Simulation summary

When NbRu4Al (F-43m) is calculated with MS-PBEl, the volume is 15.1 Å³ per atom.

We ran r2SCAN on hexagonal YPdAl (No. 189) and found that its volume is 19.9 Å³ per atom.

When BaRu3O12 (R3c) is calculated with r2SCAN, the volume is 22.2 Å³ per atom.

We ran r2SCAN on trigonal ordered Hg0.5Zn0.5Se0.875Te0.125 (No. 156) and found that its volume is 26.8 Å³ per atom.